First-principles data

formula; space group; system; theory; remark; uniaxial stress, positive in tension [GPa]
Sn2GeSi; P-4m2; +2% uniaxial deformation along [001]; PBEsol; doubtful; 1.341